DFT results

1. Hf4IrAu in P4/mmm: r²SCAN resistivity times mean free path along worst axis 37.9 ×10⁻¹⁶ Ω m²